gold(111) grown on cesium hexachloroplatinate (111), coincidence cell 2 / r2SCAN+rVV10 (remark: this method failed a lab check: work of separation) / work of separation: 0.410 J/m²
Al<sub>0.75</sub>Te<sub>0.25</sub>O<sub>1.625</sub> glass / r2SCAN+rVV10 (remark: a learned potential made the glass) / Cahill-Pohl minimum thermal conductivity at 300 K: 1.1 W/(m K) / Cahill-Pohl minimum thermal conductivity at high temperature: 1.3 W/(m K) / longitudinal speed of sound: 5.78 km/s / transverse speed of sound: 3.28 km/s